Simulation summary

Q: What does r²SCAN give for NaRa₇Pt [I4mm]?
A: The mass per unit volume is 5.29 g/cm^3, the energy relative to competing phases is 35 meV/atom, the energy of cohesion is 2.10 eV per atom and the electronic DOS g(EF) is 0.72 per eV per atom.

Q: What does GGA-PBEsol give for CsCl-type CoAl (under biaxial strain of +0.8% in the (001) plane)?
A: The phonon-limited in-plane resistivity ρab at 300 K is 3.940 micro-ohm cm, the ρph(300 K) along c is 4.078 micro-ohm cm, the electron-phonon coupling constant λ is 0.066 and the 300 K electron mean free path is 61.25 nm.
In experiments on unstrained CoAl (Pm-3m), the resistivity is 16.6 μΩ cm.